Calculated properties

| Formula | Symmetry | Method | Cell volume (Z = 1) [Å³] |
|---|---|---|---|
| CuAu | P-6m2 | SCAN | 28.93 |